| formula | space group | case | method | remark | result |
|---|---|---|---|---|---|
| hafnium ruthenium iron germanide (HfRuFeGe) | #216 | - | SCAN+rVV10 | - | heat of formation -0.57 eV/atom |
| MnTaS4 | P2/m | - | r2SCAN+rVV10 | metallic, and in good metals electrons carry most of the heat | K/μ 1.61; P-wave velocity VP 3.65 km s⁻¹; transverse elastic wave velocity vt 2.13 km s⁻¹; mean acoustic wave velocity 2.36 km s⁻¹; ΘD 261 K; theoretical minimum κL 0.60 W/m·K |
| In6GaAs2Sb5 | #160 | - | HSE06 hybrid DFT | doubtful: it includes the strain energy of another functional's geometry | heat of formation -0.23 eV/atom |
| Cs2RbSb2Br9 | #164 | - | r2SCAN+rVV10 | - | pressure derivative of the band gap -134 meV/GPa; calculated dE_g/d ln V 2.11 eV; calculated change in the smallest direct energy gap per unit volumetric strain 1.88 eV; bulk modulus 15.8 GPa |
| GeSi3 | #164 | - | HSE06 hybrid DFT | - | calculated direct gap Eg,dir 1.311 eV |
| Dy-Mn compound Dy6Mn23 | #225 | - | r2SCAN meta-GGA | - | 5d-projected local density of states at the Fermi level per eV per dysprosium atom 0.54; 3d-projected local density of states at the Fermi level per eV per manganese atom 0.25 |
| lanthanum gadolinium oxide (La6Gd2O11) | #164 | - | HSE06 hybrid DFT | - | calculated minimum direct band gap 1.39 eV |
| tin tetrafluoride | #15 | at 2 GPa | PET-OMat-S+D3(BJ) (machine-learned potential) | - | lowest q = 0 optical phonon frequency ν_opt (minus sign if imaginary) 114.5 1/cm |
| amorphous Fe0.69W0.08Cr0.07P0.16 alloy | - | - | r2SCAN meta-GGA | a learned potential made the glass | dens. 8.377 g/cm^3; average coordination number 12.4; avg. bond length 2.595 angstrom; formation energy 0.0194 eV/atom |
| K2HfCl2I4 | #12 | -1.2% uniaxial strain along [001] | r2SCAN meta-GGA | - | mean high-frequency relative permittivity 3.513; long-wavelength refractive index n∞ averaged over polarisation directions 1.874 |
| barium ytterbium iron oxide (BaYbFe4O7) | #4 | - | r2SCAN+U | - | mean Bader charge on barium atoms 1.58 e; mean Bader charge on ytterbium atoms 2.10 e; mean Bader charge on iron atoms 1.47 e; mean Bader charge on oxygen atoms -1.36 e |
| Y3BiSb2 | Immm | - | r2SCAN+rVV10 | - | bare conduction-electron plasma energy Ep 2.21 eV; lowest plasmon energy 14.92 eV; fraction of incident sunlight absorbed by an opaque specimen 60 %; visible light transmittance of a 10 nm film 34 %; spectral width of the indefinite-permittivity range 0.00 eV; average interband ε₂ between 800 and 2500 nm 8.3 |